According to DFT (r2SCAN), CeZnPN (R-3m) has a volume of the conventional unit cell (hexagonal axes) of 413.0 Å³ and a number of formula units Z of 6.